First-principles data

| crystal | case | method | remark | result |
|---|---|---|---|---|
| Cu_i at the SiO$_{2}$/Si(001) interface (graded interface model) | 0.84 x 10^14 cm^-2 | r2SCAN | an idealized interface; this method failed its lab check | dopant segregation energy (interface minus Si bulk) 0.02 eV |
| Ge impurity on the Ga site at the Pd(001)/GaN(0001) interface | 0.71 x 10^14 cm^-2 | r2SCAN | the reference site may not be converged; an idealized interface; this method failed its lab check on Si and Ge | dopant energy at the interface relative to that in bulk GaN -1.29 eV |
| CoSi$_{2}$(110)/Si(110), O interstitial at the interface | 1.59 x 10^14 cm^-2 | r2SCAN | the contact is strongly strained; an idealized interface; this method failed its lab check | dopant segregation energy (interface minus Si bulk) -0.07 eV; dopant energy at the interface relative to that in bulk CoSi$_{2}$ -1.42 eV; partitioning energy (bulk CoSi$_{2}$ minus bulk Si) 1.35 eV |
| NiAl(001) film on GaAs(001) substrate, In on the Ga site at the interface | 1.56 x 10^14 cm^-2 | HSE06 | an idealized interface; the same calculation in r2SCAN failed its lab check on Si and Ge | dopant energy at the interface relative to that in bulk GaAs -0.08 eV |
| Sn_Ge at the TiGe$_{2}$(010)/Ge(001) interface | 1.24 x 10^14 cm^-2 | r2SCAN | the contact is strongly strained; an idealized interface; this method failed its lab check | dopant segregation energy (interface minus Ge bulk) -0.35 eV; dopant energy at the interface relative to that in bulk TiGe$_{2}$ -0.40 eV; partitioning energy (bulk TiGe$_{2}$ minus bulk Ge) 0.04 eV |
| Al in place of Si at the interface of Ti3SiC2(0001) on 4H-SiC(0001) | 0.76×10¹⁴ per cm² | r2SCAN | the reference site may not be converged; an idealized interface; this method failed its lab check on Si and Ge | interface segregation energy relative to bulk 4H-SiC -0.46 eV; dopant energy at the interface relative to that in bulk Ti$_{3}$SiC$_{2}$ -0.24 eV |
| substitutional C on the N site at the HfN(111)/GaN(0001) interface | 0.71 x 10^14 cm^-2 | r2SCAN | the reference site may not be converged; an idealized interface; this method failed its lab check on Si and Ge | dopant energy at the interface relative to that in bulk GaN -1.17 eV; dopant energy at the interface relative to that in bulk HfN 0.24 eV |
| P_Ge or P_Si at the Ge/Si(001) interface | 1.69 x 10^14 cm^-2 | HSE06 | - | dopant segregation energy (interface minus Si bulk) 0.03 eV; dopant segregation energy (interface minus Ge bulk) -0.28 eV; E(impurity in Ge) − E(impurity in Si) 0.31 eV |